DFT results

According to HSE06 hybrid DFT, BiFeGa<sub>2</sub>O<sub>6</sub> in #146 (remark: not the ground state) has a unit cell volume (hexagonal axes, Z = 3) of 330.9 Å³ and a volume per atom of 11.03 Å³.
According to r²SCAN+rVV10, tungsten aluminum boride (WAlB) in #63 has a unit cell volume of 137.8 Å³ and a number of atoms in the cell of 12.
According to r²SCAN+rVV10, AsCuKZn in #160 has a unit cell volume (hexagonal axes, 12 atoms) of 277.2 Å³ and a volume per atom of 23.10 Å³.
According to DFT (PBEsol), B<sub>2</sub>O<sub>6</sub>PbSn in #148 has a unit cell volume (hexagonal axes) of 362.7 Å³ and a number of atoms in the cell of 30.
According to DFT (PBEsol), cubic lead zirconium oxide in #221 has a unit cell volume (Z = 1) of 72.29 Å³.
At the EAM (force field) level, D022 Al<sub>3</sub>Mo (remark: doubtful: it relaxed to a cell whose proportions differ from the given one's by over 8%) shows a unit cell volume of 136.1 Å³ and a number of formula units Z of 2.
At the DFT (PBEsol) level, the sodium gallium telluride NaGaTe2 in I-42d shows a unit cell volume (16 atoms) of 528.5 Å³.
At the SevenNet-l3i5 (machine-learned potential) level, CuGaSSe in Cc shows a unit cell volume of 332.7 Å³ and a number of atoms in the cell of 16.